DFT results

MACE-MPA-0 (machine-learned potential) run on diamond-cubic germanium (space group #227) finished: volume of the conventional unit cell = 187.1 Å³, number of atoms in the cell = 8
r2SCAN+U run on NeFe2F6 (space group #225) finished: unit cell volume (36 atoms) = 463.0 Å³